DFT results

Al2LiSbO6 (R3); r2SCAN; magnetic moment 0.00 μB/formula unit
Co6Ru (R-3); GAM (remark: another spin order may be lower); magnetic moment 12.33 μB/formula unit
CuLiTe (P4/nmm); r²SCAN+D4; magnetic moment 0.00 μB/formula unit
RhKCsF6 (P312); r2SCAN; magnetic moment 1.00 μB/formula unit
Sn3LaSiP3S12 (P1); r2SCAN; magnetic moment 0.00 μB/formula unit
MnHg4Te4Se (I-4); PBEsol; magnetic moment 0.00 μB/formula unit
InBiTe3 (R-3m); r²SCAN+rVV10; magnetic moment 0.00 μB/formula unit
Cs2SiF6 (P-3m1); HSE06; magnetic moment 0.00 μB/formula unit